Simulation summary

| Crystal | Space group | Case | Functional | Remark | Result |
|---|---|---|---|---|---|
| AgCl4Cu2Rb | I222, no. 23 | - | DFT-HSE06 | - | calculated E_g 3.29 eV |
| C6H13CdNO9 | P21, no. 4 | - | r2SCAN+rVV10 | - | in-plane effective electron mass m*_e,∥ 0.87 m_e; density-of-states mass of conduction electrons 1.0 m_e; effective density of states in the conduction band at 300 K 2.5e+19 cm⁻³; ΔE to next CB 0.11 eV; effective mass of a hole (m*_h) 6.3 m_e; in-plane hole effective mass 4.8 m_e |
| Ba2SnZn(010) surface | P21/m, no. 11 | 12.0 Å film | DFT-PBEsol | - | surface energy γ 0.59 J/m^2 |
| FeVZn | P3m1, no. 156 | - | DFT-r2SCAN | - | density of states at the Fermi energy 0.53 per eV per atom |
| Ba3LaS4 | P2/c, no. 13 | at 300 K | r2SCAN+rVV10 | metallic, and in good metals electrons carry most of the heat; the lattice part leaves out scattering by electrons, so may be too high | a-axis κ_ph within one 100 nm crystallite 4.1 W/(m K); lattice thermal conductivity along the b axis within a single 100 nm grain 3.9 W/(m K); phonon thermal conductivity in the c direction inside one 100 nm grain 4.4 W/(m K) |
| C10H20Br2GeS4 | P2/c, no. 13 | - | r2SCAN+rVV10 | - | energy above the convex hull 71 meV/atom; cohesive energy (E_coh) 4.03 eV per atom; calculated density 2.00 g/cm3 |
| Rh3Sc2Sn | P-3m1, no. 164 | - | DFT-r2SCAN | - | distance between the nearest scandium and rhodium atoms 2.73 angstrom; distance between the nearest rhodium and tin atoms 2.77 angstrom |
| GaGeNaS4 | I-4, no. 82 | - | PET-OMAD-S (machine-learned potential) | - | average volume per atom 23.9 Å³/atom |
| hafnium zirconate | P21, no. 4 | N substitutional on O, site 2a at 0.43 0.14 0.37 | DFT-HSE06 | further charges may be stable | luminescence band width at 300 K for capture of an electron by the defect with charge 0 0.72 eV |
| BaPtNpO6 | P312 | - | DFT-r2SCAN | - | electron band mass 8.50 m_e |
| monoclinic HfO2 | P21/c | Sn on Hf's site next to Ti on Hf's site | PBE0 | - | complex binding energy (energy released on pairing) for (Sn_{Hf}-Ti_{Hf}) (q = +1) from Sn_{Hf} (q = 0) + Ti_{Hf} (q = +1) 0.08 eV; complex binding energy (energy released on pairing) for (Sn_{Hf}-Ti_{Hf}) (q = 0) from Sn_{Hf} (q = 0) + Ti_{Hf} (q = 0) 0.04 eV; complex binding energy (energy released on pairing) for (Sn_{Hf}-Ti_{Hf}) (q = -1) from Sn_{Hf} (q = 0) + Ti_{Hf} (q = -1) 0.05 eV; complex binding energy (energy released on pairing) for (Sn_{Hf}-Ti_{Hf}) (q = -3) from Sn_{Hf} (q = -2) + Ti_{Hf} (q = -1) -0.15 eV |
| fingerite (Cu11O26V6) | - | - | DFT-r2SCAN | - | copper phonon band centre 194 cm⁻¹; vanadium phonon band centre 399 cm⁻¹; oxygen phonon band centre 435 cm⁻¹ |